Calculated properties

1. ZnNiLa (C2/m): r²SCAN elastic constant (C46) 6.8 GPa
2. Al2Pd (Fm-3m), He in an interstitial position (He_{i}): r²SCAN (remark: in a cell of 12 atoms) binding energy of one added He atom -1.34 eV, volume that one added He atom takes up 4.1 Å³
3. Fm-3m RbCl(110) on F-43m SiGe(110): r²SCAN+rVV10 work of separation 0.375 J/m², shortest distance across 2.20 Å, interface dipole -1.97 eV
4. Ir2RuCo (I4/mmm): r²SCAN absorption of a small sphere in water (400 to 700 nm) 6.5 μm²/μm³, absorption of a small sphere in water (700 to 1350 nm) 2.4 μm²/μm³
5. amorphous Si63La37 oxynitride with 15% N: HSE06 (remark: a learned potential made the glass) computed gap with tail states 4.772 eV
6. In2CaSe4 (Cccm): r²SCAN+rVV10 shifted to the HSE06 gap computed onset above band gap 0.23 eV, onset of direct absorption at 10 per μm 3.12 eV, direct absorption at 589 nm 0.00 per μm, efficiency of an ideal solar cell 0.5 μm thick by direct absorption 8.1 %
7. NbMgB4 (Pmmm): r²SCAN product of λ and the phonons' mean square energy in r2SCAN, with any correction for spin-orbit coupling 849 meV², logarithmic mean energy of the phonons that couple 40.0 meV
8. zinc antimonite (Pbcm): r²SCAN+rVV10 net magnetic moment 0.00 μB per atom